We ran r²SCAN+rVV10 on cubic ZrOS(110)/cubic Y3Al5O12(110) and found that its work of separation is 1.83 J/m², its shortest distance across is 1.84 Å and its interface dipole is 1.32 eV.

When tetragonal Sn(110)/orthorhombic Nb2B3(010) is calculated with r²SCAN+rVV10, the work of separation is 2.92 J/m², the shortest distance across is 2.78 Å and the contact potential is 0.366 eV.